Task: estimate the r2SCAN result for Ga2 In1 Sr4 (space group R-3m, No. 166).
Answer: electrons per atom (filled shells, In 5s) 1.7, band centre from the Fermi level (filled shells, In 5s) -5.13 eV, electrons per atom (filled shells, In 5p) 2.5, band centre from the Fermi level (filled shells, In 5p) -1.41 eV, electrons per atom (filled shells, Ga 4s) 1.7 and band centre from the Fermi level (filled shells, Ga 4s) -5.65 eV

Q: What does r2SCAN give for Os1 Pt1 Sb2 Ti2 (space group I-42d, No. 122)?
A: The electrons per atom (filled shells, Sb 5s) is 1.6, the band centre from the valence band top (filled shells, Sb 5s) is -10.12 eV, the electrons per atom (filled shells, Sb 5p) is 3.6 and the band centre from the valence band top (filled shells, Sb 5p) is -3.70 eV.